{"compound": "tantalum indium selenide (Ta3In2Se6)", "space_group": "R32, No. 155", "method": "PET-MAD-S 1.6 (machine-learned potential)", "unit cell volume (hexagonal axes) [Å³]": 797.5, "number of formula units Z": 3, "volume per atom [Å³]": 24.17}
{"compound": "Ba24Sr11InO36", "space_group": "Pm", "method": "r²SCAN", "volume of the conventional unit cell (72 atoms) [Å³]": 1436, "volume per atom [Å³]": 19.94}
{"compound": "RuRh2Al3", "space_group": "P-3m1", "method": "MACE-MPA-0 (machine-learned potential)", "unit cell volume [Å³]": 80.98, "number of formula units Z": 1}
{"compound": "scandium indium sulfide (ScInS3)", "space_group": "P21/m, No. 11", "method": "optB88-vdW", "unit cell volume (Z = 2) [Å³]": 240.0}
{"compound": "Lu5Sn3", "space_group": "P63/mcm", "method": "r²SCAN", "volume of the unit cell (Z = 2) [Å³]": 418.2}
{"compound": "hafnium zirconium sulfide (HfZr3S8)", "space_group": "P-43m, No. 215", "method": "LDA", "unit cell volume [Å³]": 235.1, "number of formula units Z": 1}
{"compound": "Na2Cd2AsP", "space_group": "P-4m2", "method": "PBEsol", "unit-cell volume [Å³]": 133.1, "number of formula units Z": 1}
{"compound": "Li-Y-Mg compound LiY6Mg22", "space_group": "R3m, No. 160", "method": "r²SCAN", "unit cell volume (hexagonal axes, 87 atoms) [Å³]": 2153, "volume per atom [Å³]": 24.75}
{"compound": "Ca3Lu3As2PS3", "space_group": "Cm, No. 8", "method": "PBEsol", "unit cell volume (24 atoms) [Å³]": 532.6}
{"compound": "CsCl-type TlBr", "space_group": "Pm-3m, No. 221", "method": "PET-OMat-S (machine-learned potential)", "unit cell volume (Z = 1) [Å³]": 66.55}
{"compound": "K2SnH6", "space_group": "P-3m1", "method": "HSE06", "unit-cell volume (Z = 1) [Å³]": 131.7, "volume per atom [Å³]": 14.63}
{"compound": "ZrAuGe", "space_group": "Pnma", "method": "r²SCAN", "cell volume [Å³]": 218.5, "number of atoms in the cell": 12}